At the DFT (r2SCAN) level, Ta$_3$TiRh$_2$ (P4mm) shows a lowest ω$_{opt}$(Γ) (< 0 if imaginary) of 79.76 cm⁻¹. According to r2SCAN+rVV10, Na2CaThSe4 (P2/m) has a nearest-neighbour Th–Se distance of 2.87 angstrom, a nearest-neighbour Ca–Se distance of 2.95 angstrom and a nearest-neighbour Na–Se distance of 2.98 angstrom. According to MACE-MPA-0 (machine-learned potential), LaYInAl (F-43m) (cell parameters taken from LaYInZn) has a lowest ω$_{opt}$(Γ) (< 0 if imaginary) of 113.8 cm⁻¹. According to DFT (r2SCAN), Y2B4C (Pbam) has a bulk elastic modulus of 165 GPa. At the r2SCAN+U level, V2SbO6 (P42nm) shows a ρ$_{calc}$ of 5.57 g/cm³. According to r2SCAN+rVV10, Mo$_4$AlGeC$_2$ (P-6m2) has a calculated band-gap energy of 0.00 eV. According to DFT (r2SCAN), ytterbium dioxide (C2/m) has an energy offset ΔE to the next same-spin valence band of 0.02 eV. According to r2SCAN+DMFT at 600 K with a fixed double counting, D023 MnPd$_3$ has a magnetic-ion contribution to the states at the poorer edge of the DMFT gap (0 if there is no gap or a wide band sets it) of 0.00 % and an average long-lived magnetic moment of the Mn atoms from DMFT of 4.13 μB. According to hybrid DFT (HSE06), gold at the rhodium position (AuRh) (8-fold site) in Rh$_3$NiZn$_4$ (P4/mmm) (1 of 12 replaced) (remark: doubtful: it includes the strain energy of another functional's geometry) has a substitution energy of 0.05 eV. According to r2SCAN+rVV10 with HSE06 band edges, a vacant carbon site (VC) in (pentafluorophenyl)silver(I) (Cmcm) (direct coordinates 0 0.4 0.25, Wyckoff symbol 4c) (remark: further charges may be stable) has a number of unpaired electrons per defect of charge 0 of 2, a number of unpaired electrons per defect of charge -1 of 1 and a number of unpaired electrons per defect of charge -2 of 0.00. At the MACE-MPA-0 (machine-learned potential) level, Ba$_2$Cu$_3$Se$_5$ (Cmmm) shows a volume per atom of 27.9 Å³ per atom. According to r2SCAN+rVV10 with HSE06 band edges, Fm-3m SrO(100) on R-3m GeSb2Te4(0001) has a valence band discontinuity ΔE$_v$ (positive if higher in SrO) of -0.714 eV and a conduction band discontinuity ΔE$_c$ (positive if higher in SrO) of 3.83 eV. According to hybrid DFT (HSE06), a neutral arsenic-on-sulfur antisite (AsS) (site 2 of 2) in La$_8$As$_3$PS$_4$ (R-3m) (cell size N$_{atoms}$ = 32) has a near-Fermi-level density of states (DOS, window half-width ≈ 0.4 eV) of 0.295 states/eV per atom. According to DD-RSH-CAM, interstitial O in Zn(NH3)CO3 (Pna21) has a (−2/−1) thermodynamic transition level above the valence band edge of 5.49 eV and a (−2/−1) thermodynamic transition level below the conduction band edge of 3.43 eV. At the DFT (r2SCAN) level, Hg$_2$SeS (I-42d) shows an E$_f$ of -0.22 eV atom⁻¹. At the the Boltzmann equation for a metal (r2SCAN, scaled by Ziman's formula, with PBEsol's spin-orbit correction) level, Hf$_2$TaGe$_2$ (P4/mbm) shows a Ziman resistivity ρ$_e$-ph at T = 77 K (r²SCAN plus SOC correction, if any) of 3.68 μΩ cm. According to DFT (r2SCAN), Hf4PdZn (Cmmm) has a modulus of rigidity (G) of 57.2 GPa, a Young's modulus of 150 GPa, a Poisson's ratio (μ) of 0.31, a ρ$_{calc}$ of 12.6 g/cm³, a bulk modulus B of 130 GPa and a universal anisotropy index A^U of 0.62. At the EAM (force field) level, Ta5MoPt2 (P-4m2) shows a polycrystalline transverse sound velocity of 1.943 km s⁻¹ and a θ$_D$^el of 250.0 K. According to DFT (r2SCAN), Be$_2$GeO$_4$ (Cmc2$_1$) has an E$_f$ of -2.38 eV atom⁻¹. At the DFT (r2SCAN) level, TaTeO$_5$ (P1) (remark: signs depend on the cell's orientation) shows a piezoelectric strain tensor component d$_{11}$ of -0.9 pC/N, a piezoelectric strain tensor component d$_{12}$ of -0.7 pC/N, a piezoelectric strain tensor component d$_{13}$ of -3.2 pC/N, a piezoelectric strain tensor component d$_{14}$ of 2.9 pC/N, a piezoelectric strain tensor component d$_{15}$ of 3.7 pC/N and a piezoelectric strain tensor component d$_{16}$ of -5.3 pC/N. At the r2SCAN+D3(BJ)-ATM level, a two-dimensional structure of TaNbAgS$_4$ (P3m1) (2L) shows an energy of cleavage of 0.36 J/m². According to DFT (r2SCAN), BaMg4AgIn2 (R-3m) has a CIE 1976 lightness of 88, a CIE 1976 a* coordinate of -3, a b* (CIELAB color) of -1 and a C* (CIELAB color) of 3. At the DFT (r2SCAN) level, Co$_6$RhIr (P-6m2) shows an absorptive part of the interband relative permittivity at 0.5 eV of 51, an absorptive part of the interband relative permittivity at 0.75 eV of 35, an absorptive part of the interband relative permittivity at 1 eV of 30, an absorptive part of the interband relative permittivity at 1.25 eV of 40, an absorptive part of the interband relative permittivity at 1.5 eV of 49 and an absorptive part of the interband relative permittivity at 2 eV of 37. At the DFT (r2SCAN) level, SrIr (P63/mmc) shows an electron occupation of the 5d subshell per iridium atom of 8.3 and a centroid of the occupied Ir 5d PDOS (E$_F$ = 0) of -2.38 eV.